Computed values

AlGa2SbO7 (Cm) | PBEsol | volume of the unit cell (22 atoms): 261.9 Å³
monoclinic TaZrMg2N4 (No. 10) | r²SCAN | volume of the unit cell (Z = 1): 87.04 Å³
Li4Si2SeS5 (Cm) | PBEsol | volume of the unit cell: 475.5 Å³ | number of formula units Z: 2
monoclinic Nb3AuY12O28 (No. 3) | HSE06 | volume of the unit cell (Z = 1): 579.5 Å³
BaEuMgBi2 (Cmc21) | r2SCAN+rVV10 | volume of the unit cell: 713.2 Å³ | number of formula units Z: 4
cubic InCu4Ca (No. 216) | r²SCAN | volume of the unit cell: 371.0 Å³ | number of atoms in the cell: 24 | volume per atom: 15.46 Å³
BaMnGe3O9 (P-6c2) | r2SCAN+rVV10 | volume of the unit cell: 393.1 Å³ | number of formula units Z: 2
tetragonal CdHgTe2 (No. 115) | Stillinger-Weber (force field) | volume of the unit cell: 135.4 Å³ | number of formula units Z: 1